MgZnS2 (space group P-4m2), Mg vacancy, in the growth that favours it most / r2SCAN with HSE06 band edges (remark: further charges may be stable) / formation energy with Fermi level at valence band top (charge +4): 0.69 eV / formation energy with Fermi level at valence band top (charge +3): 0.64 eV / formation energy with Fermi level at valence band top (charge +2): 0.76 eV / formation energy with Fermi level at valence band top (charge 0): 2.62 eV / formation energy with Fermi level at valence band top (charge -1): 3.67 eV / formation energy with Fermi level at valence band top (charge -2): 5.65 eV
β-OPb (space group Pbcm, No. 57), Pm atom occupying a Pb lattice site (PmPb), at the allowed chemical potentials that minimize its formation energy / r2SCAN+rVV10 with HSE06 band edges / formation energy with Fermi level at valence band top (charge 0): 2.33 eV / formation energy with Fermi level at valence band top (charge -1): 5.39 eV
BaO$_{7}$P$_{2}$Zn (space group P-1, No. 2), H at an interstitial site (H$_{i}$), at the allowed chemical potentials that minimize its formation energy / r2SCAN with HSE06 band edges / formation energy with Fermi level at valence band top (charge +1): -2.01 eV / formation energy with Fermi level at valence band top (charge 0): 3.33 eV / formation energy with Fermi level at valence band top (charge -1): 6.85 eV
α-O$_{4}$SZn, Mg atom occupying a Zn lattice site (MgZn), at the allowed chemical potentials that minimize its formation energy / r2SCAN with HSE06 band edges (remark: By its imaginary polar vibration the perfect crystal would distort at 0 K, and these numbers are for the undistorted form) / formation energy with Fermi level at valence band top (charge 0): -0.07 eV
diamond cubic Si (space group Fd-3m), In on Si's site, in the growth that favours it most / r2SCAN with HSE06 band edges (remark: further charges may be stable) / formation energy with Fermi level at valence band top (charge 0): 1.79 eV / formation energy with Fermi level at valence band top (charge -1): 2.03 eV
Hf$_{3}$O$_{8}$Sr$_{2}$ (space group C2/m, No. 12), Sr self-interstitial (Sr$_{i}$), at the allowed chemical potentials that minimize its formation energy / r2SCAN with HSE06 band edges (remark: further charges may be stable) / formation energy with Fermi level at valence band top (charge +2): -5.95 eV / formation energy with Fermi level at valence band top (charge +1): -1.09 eV
BiSe$_{2}$ (space group C2/m, No. 12), Bi vacancy (VBi), at the allowed chemical potentials that minimize its formation energy / r2SCAN+rVV10 with HSE06 band edges (remark: further charges may be stable) / formation energy with Fermi level at valence band top (charge +3): 1.51 eV / formation energy with Fermi level at valence band top (charge +1): 0.51 eV / formation energy with Fermi level at valence band top (charge -1): 2.38 eV / formation energy with Fermi level at valence band top (charge -3): 3.13 eV
Er2MgSe4 (space group Fd-3m), Tm on Er's site, in the growth that favours it most / r2SCAN+rVV10 with HSE06 band edges / formation energy with Fermi level at valence band top (charge 0): 0.00 eV
ilmenite O$_{3}$SnZn, Zn-on-Sn antisite defect (ZnSn), at the allowed chemical potentials that minimize its formation energy / r2SCAN with HSE06 band edges / formation energy with Fermi level at valence band top (charge +1): 3.17 eV / formation energy with Fermi level at valence band top (charge -1): 4.52 eV / formation energy with Fermi level at valence band top (charge -2): 6.31 eV
HMgN (space group P6/m, No. 175), C atom occupying a N lattice site (CN), Wyckoff position 6k (0.08, 0.35, 0.5), in equilibrium with the host's decomposition products / r2SCAN with HSE06 band edges / formation energy with Fermi level at valence band top (charge +3): -0.23 eV / formation energy with Fermi level at valence band top (charge +2): -0.03 eV / formation energy with Fermi level at valence band top (charge 0): 2.99 eV / formation energy with Fermi level at valence band top (charge -1): 5.58 eV
Dy$_{2}$O$_{3}$ (space group Ia-3, No. 206), Zn at an interstitial site (Zn$_{i}$), at the allowed chemical potentials that minimize its formation energy / r2SCAN with HSE06 band edges / formation energy with Fermi level at valence band top (charge +2): -3.69 eV / formation energy with Fermi level at valence band top (charge +1): 0.81 eV / formation energy with Fermi level at valence band top (charge 0): 4.71 eV / formation energy with Fermi level at valence band top (charge -1): 9.56 eV / formation energy with Fermi level at valence band top (charge -2): 14.82 eV
Bi$_{3}$Ca$_{5}$F (space group I4/mcm, No. 140), F vacancy (VF), at the allowed chemical potentials that minimize its formation energy / r2SCAN+rVV10 with HSE06 band edges (remark: further charges may be stable) / formation energy with Fermi level at valence band top (charge +1): 1.21 eV / formation energy with Fermi level at valence band top (charge 0): 0.53 eV / formation energy with Fermi level at valence band top (charge -1): 1.02 eV
MgO$_{6}$PtSr$_{3}$ (space group R-3c, No. 167), Mg vacancy (VMg), at the allowed chemical potentials that minimize its formation energy / r2SCAN with HSE06 band edges / formation energy with Fermi level at valence band top (charge +1): 2.04 eV / formation energy with Fermi level at valence band top (charge 0): 1.79 eV / formation energy with Fermi level at valence band top (charge -1): 2.84 eV / formation energy with Fermi level at valence band top (charge -2): 4.41 eV
chalcopyrite AgGaSe$_{2}$ (space group I-42d, No. 122), Si atom occupying a Ga lattice site (SiGa), at the allowed chemical potentials that minimize its formation energy / r2SCAN+rVV10 with HSE06 band edges / formation energy with Fermi level at valence band top (charge +1): -0.28 eV / formation energy with Fermi level at valence band top (charge 0): 1.15 eV / formation energy with Fermi level at valence band top (charge -1): 3.13 eV
N$_{2}$O$_{3}$Zr$_{3}$ (space group Cmcm, No. 63), Al atom occupying a Zr lattice site (AlZr), Wyckoff 4c, x = 0, y = 0.19, z = 0.25, in the chemical potential limit that most favors the defect / r2SCAN with HSE06 band edges (remark: further charges may be stable) / formation energy with Fermi level at valence band top (charge 0): 3.76 eV / formation energy with Fermi level at valence band top (charge -1): 4.42 eV
antiperovskite Ca3SnO (space group Pm-3m), N on Sn's site, in the growth that favours it most / r2SCAN with HSE06 band edges / formation energy with Fermi level at valence band top (charge +1): 2.99 eV / formation energy with Fermi level at valence band top (charge 0): 3.26 eV / formation energy with Fermi level at valence band top (charge -1): 4.24 eV